Simulation summary

Compound  Space group  Theory  Result
LaPd2Au2Ag  Imm2  PBEsol  volume of the conventional unit cell 225.4 Å³; number of atoms in the cell 12
SrSn2Ge2  P-3m1  r2SCAN  volume of the conventional unit cell (Z = 1) 140.6 Å³
copper aluminum sulfide  P3m1  r2SCAN+rVV10  volume of the conventional unit cell 65.12 Å³; number of formula units Z 1; volume per atom 16.28 Å³
L12 TaCo3  -  PET-MAD-S 1.6 (machine-learned potential)  volume of the conventional unit cell 46.72 Å³; number of atoms in the cell 4
Mn3O2S  C2/m  r2SCAN  volume of the conventional unit cell 357.6 Å³; number of formula units Z 4
Pb2Hg4STe5  P3m1  SOGGA  volume of the conventional unit cell 424.8 Å³; number of formula units Z 1; volume per atom 35.40 Å³
LaIrSbO6  P312  MACE-MPA-0 (machine-learned potential)  volume of the conventional unit cell (9 atoms) 127.7 Å³
V3MnGa2C2  P3m1  r2SCAN  volume of the conventional unit cell 93.84 Å³; number of formula units Z 1; volume per atom 11.73 Å³
GeHf2N4  Pm  SevenNet-0 (machine-learned potential)  volume of the conventional unit cell 208.9 Å³; number of formula units Z 2; volume per atom 14.92 Å³
Pd4MnPt5Ni4  Amm2  r2SCAN  volume of the conventional unit cell (Z = 2) 387.0 Å³
dizirconium silicide  P-62m  PET-MAD-S 1.6 (machine-learned potential)  volume of the conventional unit cell (9 atoms) 179.0 Å³; volume per atom 19.89 Å³
fcc gold  -  AM05  volume of the conventional unit cell (4 atoms) 67.68 Å³